First-principles data

Calculations on electrons in Li3NbO4 [I-43m] with r2SCAN + SOC yield a maximum PF/τ at 300 K of 11 ×10¹⁰ W/(m K² s), a maximum PF/τ at 600 K of 19 ×10¹⁰ W/(m K² s) and a maximum PF/τ at 900 K of 20 ×10¹⁰ W/(m K² s).
With HSE06 + SOC, we obtain for electrons as charge carriers in C₄H₈BNaO₄ [C2/c] a maximum PF/τ at 300 K of 6.8 ×10¹⁰ W/(m K² s), a maximum PF/τ at 600 K of 17 ×10¹⁰ W/(m K² s) and a maximum PF/τ at 900 K of 27 ×10¹⁰ W/(m K² s).
With r2SCAN + SOC, we obtain for p-type conduction in RbAuF₆ [R-3] (remark: The holes are so heavy that they may hop rather than move in bands, which the calculation assumes) a maximum PF/τ at 300 K of 4.7 ×10¹⁰ W/(m K² s), a maximum PF/τ at 600 K of 3.2 ×10¹⁰ W/(m K² s) and a maximum PF/τ at 900 K of 2.5 ×10¹⁰ W/(m K² s).
With r2SCAN + SOC, we obtain for p-type conduction in KAs₄O₆(N₃) [P6/mmm] a maximum PF/τ at 300 K of 15 ×10¹⁰ W/(m K² s), a maximum PF/τ at 600 K of 19 ×10¹⁰ W/(m K² s) and a maximum PF/τ at 900 K of 20 ×10¹⁰ W/(m K² s).
Calculations on holes in K3YF6 [P21/c] with HSE06 + SOC (remark: The holes are so heavy that they may hop rather than move in bands, which the calculation assumes) yield a maximum PF/τ at 300 K of 4.8 ×10¹⁰ W/(m K² s), a maximum PF/τ at 600 K of 4.1 ×10¹⁰ W/(m K² s) and a maximum PF/τ at 900 K of 3.9 ×10¹⁰ W/(m K² s).
With r2SCAN + SOC, we obtain for holes in Ba3Si2P4 [C2/c] (remark: The undoped crystal's own electrons and holes change the coefficient by 10 μV/K or more up to 10¹⁹ per cm³ at 900 K, and the second set's often at heavier doping and lower temperature too. Those values, of which some even have their sign reversed, hang on the gap, and on giving electrons and holes the same relaxation time. r2SCAN usually makes a gap too narrow. HSE06 gives these bands a gap of 1.24 eV) a maximum PF/τ at 300 K of 8.2 ×10¹⁰ W/(m K² s), a maximum PF/τ at 600 K of 15 ×10¹⁰ W/(m K² s) and a maximum PF/τ at 900 K of 19 ×10¹⁰ W/(m K² s).
With r2SCAN + SOC, we obtain for p-type conduction in orthorhombic potassium sulphate (remark: The holes are so heavy that they may hop rather than move in bands, which the calculation assumes) a maximum PF/τ at 300 K of 7.8 ×10¹⁰ W/(m K² s), a maximum PF/τ at 600 K of 9.9 ×10¹⁰ W/(m K² s) and a maximum PF/τ at 900 K of 8.9 ×10¹⁰ W/(m K² s).
Calculations on electrons as charge carriers in NaTbSe₂ [R-3m] with r2SCAN + SOC yield a maximum PF/τ at 300 K of 12 ×10¹⁰ W/(m K² s), a maximum PF/τ at 600 K of 34 ×10¹⁰ W/(m K² s) and a maximum PF/τ at 900 K of 61 ×10¹⁰ W/(m K² s).
Calculations on electrons as charge carriers in BaYCuS₃ [Cmcm] with HSE06 + SOC yield a maximum PF/τ at 300 K of 3.5 ×10¹⁰ W/(m K² s), a maximum PF/τ at 600 K of 9.9 ×10¹⁰ W/(m K² s) and a maximum PF/τ at 900 K of 18 ×10¹⁰ W/(m K² s).
With r2SCAN + SOC, we obtain for electrons as charge carriers in Rb₃(B₁₂H₁₂)Br [R-3m] a maximum PF/τ at 300 K of 2.7 ×10¹⁰ W/(m K² s), a maximum PF/τ at 600 K of 9.2 ×10¹⁰ W/(m K² s) and a maximum PF/τ at 900 K of 19 ×10¹⁰ W/(m K² s).
With HSE06 + SOC, we obtain for p-type conduction in Pd₃TlH [Pm-3m] a maximum PF/τ at 300 K of 1.4 ×10¹⁰ W/(m K² s), a maximum PF/τ at 600 K of 5.4 ×10¹⁰ W/(m K² s) and a maximum PF/τ at 900 K of 12 ×10¹⁰ W/(m K² s).
With r2SCAN + SOC, we obtain for p-type conduction in La₃BiO₆ [R-3] a maximum PF/τ at 300 K of 10 ×10¹⁰ W/(m K² s), a maximum PF/τ at 600 K of 11 ×10¹⁰ W/(m K² s) and a maximum PF/τ at 900 K of 9.1 ×10¹⁰ W/(m K² s).
Calculations on electrons in Sr2AgO2F [R-3m] with r2SCAN + SOC yield a maximum PF/τ at 600 K of 11 ×10¹⁰ W/(m K² s) and a maximum PF/τ at 900 K of 21 ×10¹⁰ W/(m K² s).
Calculations on p-type conduction in Mg(H₂PO₄)₂·4H₂O [P-1] with r2SCAN + SOC (remark: The holes are so heavy that they may hop rather than move in bands, which the calculation assumes) yield a maximum PF/τ at 300 K of 2.8 ×10¹⁰ W/(m K² s), a maximum PF/τ at 600 K of 2.4 ×10¹⁰ W/(m K² s) and a maximum PF/τ at 900 K of 2.6 ×10¹⁰ W/(m K² s).
With r2SCAN + SOC, we obtain for holes in InPSe3S [P1] a (PF/τ)_max (300 K, abs(S) ≥ 100 μV/K) of 7.6 ×10¹⁰ W/(m K² s).
Calculations on holes in BiAlTeO6 [P-31c] with HSE06 + SOC yield a (PF/τ)_max (300 K, abs(S) ≥ 100 μV/K) of 6.5 ×10¹⁰ W/(m K² s) and a (PF/τ)_max (600 K, abs(S) ≥ 100 μV/K) of 31 ×10¹⁰ W/(m K² s).
Calculations on holes in Ba2BiSbO6 [R-3] with HSE06 + SOC yield a maximum PF/τ at 300 K of 25 ×10¹⁰ W/(m K² s), a maximum PF/τ at 600 K of 51 ×10¹⁰ W/(m K² s) and a maximum PF/τ at 900 K of 70 ×10¹⁰ W/(m K² s).
With HSE06 + SOC, we obtain for p-type conduction in ordered GeSe₀.₅S₀.₅ [Pmc2₁] a (PF/τ)_max (300 K, abs(S) ≥ 100 μV/K) of 10 ×10¹⁰ W/(m K² s).
Calculations on electrons in rock-salt CsH [Fm-3m] with HSE06 + SOC yield a maximum PF/τ at 300 K of 11 ×10¹⁰ W/(m K² s), a maximum PF/τ at 600 K of 31 ×10¹⁰ W/(m K² s) and a maximum PF/τ at 900 K of 56 ×10¹⁰ W/(m K² s).
Calculations on p-type conduction in LaAgOTe [P4/nmm] with HSE06 + SOC yield a maximum PF/τ at 300 K of 3.5 ×10¹⁰ W/(m K² s), a maximum PF/τ at 600 K of 13 ×10¹⁰ W/(m K² s) and a maximum PF/τ at 900 K of 25 ×10¹⁰ W/(m K² s).
With HSE06 + SOC, we obtain for electrons as charge carriers in In₂SnO₅ [Cmcm] a maximum PF/τ at 300 K of 2.0 ×10¹⁰ W/(m K² s), a maximum PF/τ at 600 K of 5.7 ×10¹⁰ W/(m K² s) and a maximum PF/τ at 900 K of 10 ×10¹⁰ W/(m K² s).
With HSE06 + SOC, we obtain for electrons as charge carriers in Tl₃SbS₃ [R3m] a (PF/τ)_max (300 K, abs(S) ≥ 100 μV/K) of 8.2 ×10¹⁰ W/(m K² s).
Calculations on holes in Cu2ZnSnS4 [Pmn21] with r2SCAN + SOC (remark: The undoped crystal's own electrons and holes change the coefficient by 10 μV/K or more up to 10¹⁹ per cm³ at 600 K and up to 10²⁰ at 900 K, and the second set's often at heavier doping and lower temperature too. Those values, of which some even have their sign reversed, hang on the gap, and on giving electrons and holes the same relaxation time. r2SCAN usually makes a gap too narrow. HSE06 gives these bands a gap of 1.22 eV) yield a maximum PF/τ at 300 K of 9.1 ×10¹⁰ W/(m K² s), a maximum PF/τ at 600 K of 26 ×10¹⁰ W/(m K² s) and a maximum PF/τ at 900 K of 41 ×10¹⁰ W/(m K² s).
With HSE06 + SOC, we obtain for p-type conduction in Ba₃In₂O₅Se [P4/mmm] a (PF/τ)_max (300 K, abs(S) ≥ 100 μV/K) of 4.5 ×10¹⁰ W/(m K² s).
With HSE06 + SOC, we obtain for p-type conduction in lead sesquioxide [R-3] a maximum PF/τ at 300 K of 22 ×10¹⁰ W/(m K² s), a maximum PF/τ at 600 K of 39 ×10¹⁰ W/(m K² s) and a maximum PF/τ at 900 K of 47 ×10¹⁰ W/(m K² s).
With HSE06 + SOC, we obtain for p-type conduction in SrIr₂B₂ [Fddd] a maximum PF/τ at 300 K of 3.5 ×10¹⁰ W/(m K² s), a maximum PF/τ at 600 K of 11 ×10¹⁰ W/(m K² s) and a maximum PF/τ at 900 K of 19 ×10¹⁰ W/(m K² s).
With r2SCAN + SOC, we obtain for electrons as charge carriers in LaNb₃O₉ [P2₁/m] a maximum PF/τ at 300 K of 14 ×10¹⁰ W/(m K² s), a maximum PF/τ at 600 K of 33 ×10¹⁰ W/(m K² s) and a maximum PF/τ at 900 K of 47 ×10¹⁰ W/(m K² s).
Calculations on electrons as charge carriers in CdInAsS [R3m] with r2SCAN + SOC (remark: The undoped crystal's own electrons and holes change the coefficient by 10 μV/K or more up to 10¹⁸ per cm³ at 900 K, and the second set's often at heavier doping and lower temperature too. Those values hang on the gap, and on giving electrons and holes the same relaxation time. r2SCAN usually makes a gap too narrow. HSE06 gives these bands a gap of 0.80 eV) yield a maximum PF/τ at 300 K of 0.97 ×10¹⁰ W/(m K² s), a maximum PF/τ at 600 K of 2.7 ×10¹⁰ W/(m K² s) and a maximum PF/τ at 900 K of 5.0 ×10¹⁰ W/(m K² s).
Calculations on p-type conduction in Na₃AgS₂ [Ibam] with HSE06 + SOC yield a maximum PF/τ at 300 K of 13 ×10¹⁰ W/(m K² s), a maximum PF/τ at 600 K of 22 ×10¹⁰ W/(m K² s) and a maximum PF/τ at 900 K of 27 ×10¹⁰ W/(m K² s).
With r2SCAN + SOC, we obtain for holes in Cd4TeS3 [R3m] (remark: The undoped crystal's own electrons and holes change the coefficient by 10 μV/K or more up to 10¹⁹ per cm³ at 300 K, up to 10¹⁹ at 600 K and up to 10²⁰ at 900 K, and the second set's often at heavier doping and lower temperature too. Those values, of which some even have their sign reversed, hang on the gap, and on giving electrons and holes the same relaxation time. r2SCAN usually makes a gap too narrow. HSE06 gives these bands a gap of 0.37 eV) a (PF/τ)_max (900 K, abs(S) ≥ 100 μV/K) of 5.9 ×10¹⁰ W/(m K² s).
With HSE06 + SOC, we obtain for p-type conduction in LaGaTeO₆ [P-31c] a maximum PF/τ at 300 K of 18 ×10¹⁰ W/(m K² s), a maximum PF/τ at 600 K of 22 ×10¹⁰ W/(m K² s) and a maximum PF/τ at 900 K of 21 ×10¹⁰ W/(m K² s).
With HSE06 + SOC, we obtain for electrons as charge carriers in Sr₅CaTe₆ [C2/m] a maximum PF/τ at 300 K of 10 ×10¹⁰ W/(m K² s), a maximum PF/τ at 600 K of 27 ×10¹⁰ W/(m K² s) and a maximum PF/τ at 900 K of 47 ×10¹⁰ W/(m K² s).